Simulation summary

1. Al2GeTe (space group No. 122): HSE06 bulk modulus K at the HSE06 level 55.5 GPa, modulus of rigidity from HSE06 32 GPa, E (HSE06) 81 GPa
2. monoclinic WO2 (space group No. 14): HSE06 bulk modulus K at the HSE06 level 308 GPa, modulus of rigidity from HSE06 151 GPa, E (HSE06) 390 GPa
3. Cd3Ga2Se6 (space group R3): HSE06 bulk modulus K at the HSE06 level 34.7 GPa, modulus of rigidity from HSE06 17 GPa, E (HSE06) 43 GPa